r2SCAN+rVV10 predicts that P6/mmm ThIr5(0001) on Fm-3m Li3Sb(110), fit 2 has a shortest nearest-neighbour distance across the interface of 2.58 Å and an interfacial dipole energy of 1.58 eV. r2SCAN+rVV10 predicts that a film of CoSi(100) (P2$_{1}$3) on SnO$_{2}$(100) (P4$_{2}$/mnm) has a shortest nearest-neighbour distance across the interface of 1.66 Å and an interfacial dipole energy of -1.60 eV. r2SCAN+rVV10 predicts that a film of TmTl(100) (Pm$\bar{3}$m) on AcOBr(001) (P4/nmm) has a shortest nearest-neighbour distance across the interface of 2.81 Å and an interfacial dipole energy of 0.47 eV. r2SCAN+rVV10 gives a film of IrO$_{2}$(100) (P4$_{2}$/mnm) on AlN(11$\bar{2}$0) (P6$_{3}$mc), lattice match 2 a shortest nearest-neighbour distance across the interface of 1.52 Å and an interfacial dipole energy of 1.30 eV. r2SCAN+rVV10 gives a film of Nb$_{3}$Pt(110) (Pm$\bar{3}$n) on CdTe(110) (F$\bar{4}$3m) a shortest nearest-neighbour distance across the interface of 2.77 Å and an interfacial dipole energy of -0.37 eV. r2SCAN+rVV10 predicts that a film of Sb(0001) (R$\bar{3}$m) on Sn$_{2}$S$_{3}$(001) (Pnma) has a shortest nearest-neighbour distance across the interface of 3.41 Å and an interfacial dipole energy of -0.24 eV. r2SCAN+rVV10 gives a film of ScSe(100) (Fm$\bar{3}$m) on B$_{4}$C(010) (Cm) a shortest nearest-neighbour distance across the interface of 2.16 Å. r2SCAN+rVV10 predicts that a film of Nb(111) (Im$\bar{3}$m) on BaAgSb(11$\bar{2}$0) (P6$_{3}$/mmc), lattice match 3 has a shortest nearest-neighbour distance across the interface of 2.77 Å and an interfacial dipole energy of 0.486 eV. r2SCAN+rVV10 predicts that a film of AlGaN$_{2}$(010) (Pmc2$_{1}$) [wurtzite (10-10)] on ZnSiO$_{3}$(100) (C2/c) has a shortest nearest-neighbour distance across the interface of 1.92 Å. r2SCAN+rVV10 predicts that a film of MoSi$_{2}$(001) (I4/mmm) on Ag$_{2}$SiS$_{3}$(001) (P2$_{1}$/c) has a shortest nearest-neighbour distance across the interface of 2.46 Å and an interfacial dipole energy of 0.0114 eV. r2SCAN+rVV10 gives a film of Ru(10$\bar{1}$0) (P6$_{3}$/mmc) on NaNO$_{3}$(10$\bar{1}$4) (R$\bar{3}$c) a shortest nearest-neighbour distance across the interface of 2.18 Å and an interfacial dipole energy of 1.18 eV. r2SCAN+rVV10 gives a film of TaAs(001) (I4$_{1}$md) on Pd$_{2}$Si(11$\bar{2}$1) (P$\bar{6}$2m) a shortest nearest-neighbour distance across the interface of 2.50 Å. r2SCAN+rVV10 gives a film of LaGa$_{2}$(10$\bar{1}$2) (P6/mmm) on PbSe(100) (Fm$\bar{3}$m) a shortest nearest-neighbour distance across the interface of 2.77 Å. r2SCAN+rVV10 gives a film of Ti$_{5}$Te$_{4}$(100) (I4/m) on BaZnF$_{4}$(010) (Cmc2$_{1}$) a shortest nearest-neighbour distance across the interface of 1.91 Å and an interfacial dipole energy of 0.41 eV. r2SCAN+rVV10 gives a film of SiTe$_{2}$(0001) (P$\bar{3}$m1) on AlGa$_{3}$N$_{4}$(010) (Cm) [wurtzite (11-20)] a shortest nearest-neighbour distance across the interface of 2.91 Å and an interfacial dipole energy of -0.43 eV. r2SCAN+rVV10 predicts that a film of Cu$_{3}$TaTe$_{4}$(100) (P$\bar{4}$3m) on Na$_{3}$AgO$_{2}$(110) (Ibam) has a shortest nearest-neighbour distance across the interface of 1.84 Å. r2SCAN+rVV10 gives a film of CoS$_{2}$(100) (Pa$\bar{3}$) on Sb$_{2}$Se$_{3}$(100) (Pnma) a shortest nearest-neighbour distance across the interface of 2.68 Å and an interfacial dipole energy of 0.29 eV. r2SCAN+rVV10 gives a film of LaH$_{2}$(110) (Fm$\bar{3}$m) on PbZrO$_{3}$(001) (Pbam) a shortest nearest-neighbour distance across the interface of 2.26 Å and an interfacial dipole energy of -1.14 eV. r2SCAN+rVV10 gives a film of Co$_{2}$FeSi(111) (Fm$\bar{3}$m) on MgBr$_{2}$(0001) (P$\bar{3}$m1) a shortest nearest-neighbour distance across the interface of 2.72 Å and an interfacial dipole energy of 1.33 eV. r2SCAN+rVV10 gives a film of Cu(100) (Fm$\bar{3}$m) on CaZnF$_{4}$(001) (I4$_{1}$/a) a shortest nearest-neighbour distance across the interface of 2.18 Å and an interfacial dipole energy of 0.450 eV. r2SCAN+rVV10 gives P213 CoSi(100) on Fd-3m ZnGa2O4(100) a shortest nearest-neighbour distance across the interface of 1.68 Å and an interfacial dipole energy of -1.11 eV. r2SCAN+rVV10 predicts that P63/mmc Cd(0001) on Pbca HfO2(010) has a shortest nearest-neighbour distance across the interface of 2.42 Å. r2SCAN+rVV10 predicts that a film of VH$_{2}$(111) (Fm$\bar{3}$m) on AlN(10$\bar{1}$0) (P6$_{3}$mc) has a shortest nearest-neighbour distance across the interface of 2.02 Å and an interfacial dipole energy of 0.52 eV. r2SCAN+rVV10 gives a film of HfSiS(001) (P4/nmm) on ZnAs(100) (Pbca) a shortest nearest-neighbour distance across the interface of 2.86 Å and an interfacial dipole energy of 0.12 eV.